r2SCAN shifted to the HSE06 gap gives monoclinic LiSr2TcO6 in P21/c, No. 14 a computed blueshift of the absorption onset from the bandgap of 0.30 eV, an energy at which direct absorption first reaches 10 per micrometre of 2.85 eV, a direct absorption coefficient at 589 nm of 0.00 per μm and a photovoltaic efficiency limit of a 0.5 μm film from direct optical transitions of 10.5 %.
r2SCAN meta-GGA predicts that tetragonal MgCd2BeS4 (110) in I-4, No. 82 has an E_surf of 0.6 J m-2.
r2SCAN+rVV10 shifted to the HSE06 gap gives monoclinic UAsSe4 in P2/m, No. 10 a long-wavelength index of refraction of 3.29, a high-frequency dielectric constant of 10.8, an index of refraction n for 589 nm light of 4.05, a long-wavelength refractive-index anisotropy of 0.704, a double refraction for 589 nm light of 1.222 and an energy at which direct absorption first reaches 1 per micrometre of 1.73 eV.
r2SCAN meta-GGA predicts that a neutral calcium-on-lanthanum antisite (CaLa) in rhombohedral Ca2LaFeO6 in R-3, No. 148 (40 atoms per supercell) (remark: not the ground state) has a mean outward NN displacement Δr around the defect of -0.036 Å and a greatest distance moved by any host atom of 0.100 Å.
r2SCAN+U predicts that monoclinic ZnNiSi2O6 in C2/c, No. 15 has a rigidity modulus of 63.0 GPa, a Young's modulus E of 158 GPa, a Poisson ratio (ν) of 0.26, a density of 4.26 g/cm^3, a bulk modulus (K) of 97.1 GPa and an elastic anisotropy index Aᵁ of 0.89.
r2SCAN+rVV10 with HSE06 band edges gives an indium vacancy (VIn) in tetragonal CuInGeSe4 in I-4, No. 82 (under the most favorable growth conditions for the defect) (remark: further charges may be stable) a formation energy at the VBM for charge state 0 of 2.88 eV, a formation energy at the VBM for charge state -1 of 2.95 eV, a formation energy at the VBM for charge state -2 of 3.67 eV and a formation energy at the VBM for charge state -3 of 4.69 eV.
r2SCAN+rVV10 predicts that CaI2 in P-3m1 (at 300 K) has an a-axis lattice thermal conductivity of a single 100 nm grain of 2.4 W/mK, a κL ∥ b (within one 100 nm grain) of 2.4 W/mK and a κL ∥ c (within one 100 nm grain) of 0.52 W/mK.
r2SCAN meta-GGA gives monoclinic Sc4Ga5Si2 in P2/m, No. 10 a mean atoms-in-molecules (AIM) charge on Sc of 1.49 e, a mean atoms-in-molecules (AIM) charge on Ga of -0.73 e and a mean atoms-in-molecules (AIM) charge on Si of -1.15 e.
r2SCAN meta-GGA predicts that Ba3Pd4In4 in I-43m has a Vzz(Ba) of -19.5 ×10²¹ V/m², a (Vxx − Vyy)/Vzz at the Ba site of 0.00, a magnitude of the Ba quadrupole coupling constant of 111 MHz, a highest Ba NQR frequency of 55.6 MHz, a Vzz(Pd) of -2.70 ×10²¹ V/m² and a (Vxx − Vyy)/Vzz at the Pd site of 0.00.
r2SCAN meta-GGA predicts that orthorhombic LaGaOS2 in Pca21, No. 29 has an electron DOS mass mde of 1.7 mₑ, an effective density of states in the conduction band at 300 K of 5.5e+19 per cm³, an energy separation to the next conduction band of 0.35 eV, a valence-band hole effective mass of 1.4 mₑ, a valence-band density-of-states effective mass of 1.8 mₑ and an effective density of states for holes at T = 300 K of 6e+19 per cm³.
HISS predicts that tetragonal Y2PtAu in P4/mmm, No. 123 has a computed band gap of 0.0 eV.
r2SCAN meta-GGA gives monoclinic Ca2YNbO6 in Pc, No. 7 a B/G ratio of 1.97, a longitudinal wave speed cL of 6.84 km/s, a shear sound velocity of 3.77 km/s, a Debye velocity of 4.20 km/s, a θ_Debye of 531 K and a minimum lattice contribution to the thermal conductivity of 1.4 W/mK.
r2SCAN shifted to the HSE06 gap gives monoclinic ZnCrPa2O8 in C2/m, No. 12 a refractive index (589 nm, 26° from c) of 2.33, a real part of the refractive index for E ∥ b at 589 nm of 2.34 and a refractive index at 589 nm in a direction 24° from the a axis of 2.49.
DFT (PBEsol) predicts that In4Al3Sb7 in R3m (R3m order with 29% unlike pairs) has a formation energy from the elements of -0.1 eV atom⁻¹.
r2SCAN meta-GGA predicts that orthorhombic Pd14CuAg in Amm2, No. 38 has a density of states at the Fermi energy of 1.07 per eV per atom.
r2SCAN meta-GGA gives tetragonal NbCo2Al3 in P4/mmm, No. 123 (remark: metallic, and in good metals electrons carry most of the heat) a B/G ratio of 1.50, a longitudinal wave speed cL of 7.15 km/s, a shear sound velocity of 4.25 km/s, a Debye velocity of 4.70 km/s, a θ_Debye of 594 K and a minimum lattice contribution to the thermal conductivity of 1.6 W/mK.
r2SCAN+rVV10 shifted to the HSE06 gap gives rhombohedral NaAcSe2 in R-3m, No. 166 a long-wavelength index of refraction of 2.27, a high-frequency dielectric constant of 5.16, an index of refraction n for 589 nm light of 2.40, a long-wavelength refractive-index anisotropy of 0.097, a double refraction for 589 nm light of 0.116 and an Abbe's number of 13.
r2SCAN+U gives triclinic Co3Cr4(PO4)6 in P-1, No. 2 (300 K) a lattice thermal conductivity along the a axis of 6.7 W/mK, a b-direction phonon thermal conductivity kph of 5.8 W/mK and a c-axis phonon thermal conductivity kph of 5.8 W/mK.
r2SCAN+rVV10 gives TlAuThTe3 in Cmcm a mean atoms-in-molecules (AIM) charge on Tl of 0.53 e, a mean atoms-in-molecules (AIM) charge on Au of -0.46 e, a mean atoms-in-molecules (AIM) charge on Th of 2.02 e and a mean atoms-in-molecules (AIM) charge on Te of -0.70 e.
r2SCAN meta-GGA predicts that rhombohedral BaScSe2 in R-3m, No. 166 (remark: without LO-TO splitting) has a top zone-centre optical mode of 219 cm⁻¹.
r2SCAN meta-GGA predicts that tetragonal Y2AgIn in P4/mmm, No. 123 has a rigidity modulus of 32.0 GPa, a Young's modulus E of 82.8 GPa, a Poisson ratio (ν) of 0.29, a density of 6.58 g/cm^3, a bulk modulus (K) of 67.0 GPa and an elastic anisotropy index Aᵁ of 0.56.
r2SCAN+rVV10 gives RbK2Ag3Bi2 in R-3m a first-order pressure coefficient of the electronic gap of -115 meV/GPa, a computed dE_g/d ln V of 2.52 eV, a computed derivative of the smallest direct gap with respect to ln V of 2.52 eV and a bulk modulus (K) of 22.0 GPa.
HSE06 hybrid DFT gives tetragonal MnU4N8 in P4/mmm, No. 123 a computed band gap of 0.4 eV.
r2SCAN meta-GGA predicts that monoclinic K3RbAg2Sb2 in Pm, No. 6 has an orientationally averaged electronic relative permittivity εr,∞ of 6.368 and a n∞ (orientational average) of 2.523.